Simulation summary

With HSE06 with spin-orbit coupling where it matters, averaged at 300 K, over all directions, we obtain for Sr₂Ag₂ZrS₅ in C2/m, no. 12 a mean hole mass in HSE06 of 0.59 mₑ.